Computed values

r2SCAN+rVV10 predicts that C16H18Cu3N2O18P4 [P-1] has a cell volume (Z = 1) of 592.3 Å³ and a volume per atom of 9.710 Å³.
GFN1-xTB (tight binding) predicts that AlB5N5P [Cm] has a cell volume (24 atoms) of 294.3 Å³ and a volume per atom of 12.26 Å³.